ZnAlPS in #160 / GGA-PBEsol / unit cell volume (hexagonal axes): 237.3 Å³ / number of formula units Z: 3
Th3Si2 in #127 / MACE-MPA-0 (a learned potential that was trained on PBE), at its own relaxed structure and not DFT's / cell volume V: 255.9 Å³ / number of atoms in the cell: 10
Na2Ti6O13 in #12 / vdW-DF3-opt2 / cell volume V: 512.8 Å³ / number of formula units Z: 2
ordered Ga0.5Al0.5 in #166 / GGA-PBEsol / unit cell volume (hexagonal axes, 6 atoms): 100.5 Å³
ScFeC2 in #129 / mBEEF (remark: doubtful) / unit cell volume (8 atoms): 82.34 Å³
LiMnGaAs2 in #115 / r²SCAN / volume of the unit cell: 101.0 Å³ / number of atoms in the cell: 5
MgHfIrAl in #216 / SCAN / unit-cell volume: 259.8 Å³ / number of formula units Z: 4
WMo3N2 in Imm2 / GGA-PBE / volume of the conventional unit cell: 146.6 Å³ / number of formula units Z: 2
cubic perovskite NaTaO3 / LDA / unit cell volume (Z = 1): 60.42 Å³ / volume per atom: 12.08 Å³
vacancy-ordered double perovskite Rb2TiCl6 in #225 / GGA-PBEsol / cell volume: 967.2 Å³ / number of atoms in the cell: 36
MgCd5S3Te3 in #156 / r²SCAN / conventional cell volume: 358.2 Å³ / number of atoms in the cell: 12 / volume per atom: 29.85 Å³
ordered InP0.25Sb0.75 in #160 / r²SCAN / cell volume V (hexagonal axes): 786.4 Å³ / number of atoms in the cell: 24
Ba2STe in R-3m / PET-OMAD-S+D3(BJ) (machine-learned potential) / unit cell volume (hexagonal axes): 420.5 Å³ / number of atoms in the cell: 12 / volume per atom: 35.04 Å³
ZrTaAg in #129 / HSE06 / unit cell volume: 115.8 Å³ / number of formula units Z: 2 / volume per atom: 19.30 Å³
Li5TiNAs2 in P4/mmm / r²SCAN / unit-cell volume: 123.3 Å³ / number of formula units Z: 1
AgScS2 in #113 / r²SCAN+rVV10 / unit cell volume: 152.6 Å³ / number of atoms in the cell: 8
Li2AgAuTiS4 in #23 / r²SCAN / unit cell volume (18 atoms): 374.7 Å³
TlHfS2F in P21/m / HSE06 / unit cell volume (Z = 2): 243.9 Å³
Cr5Al in #65 / r²SCAN / conventional cell volume: 159.6 Å³ / number of formula units Z: 2
InGaAs2 in I-42d / GGA-PBEsol / volume of the conventional unit cell (16 atoms): 404.2 Å³
Ta4SiTe4 in Pbam / r²SCAN / conventional cell volume: 1004 Å³ / number of formula units Z: 4 / volume per atom: 27.89 Å³
LaIBr2 in Cmc21 / optB88-vdW / cell volume V (16 atoms): 553.2 Å³
Sc2GaTiO5 in #2 / r²SCAN+U / volume of the unit cell (Z = 6): 656.6 Å³ / volume per atom: 12.16 Å³
fluorite-type NbH2 in Fm-3m / GGA-PBEsol / cell volume: 92.23 Å³ / number of formula units Z: 4 / volume per atom: 7.686 Å³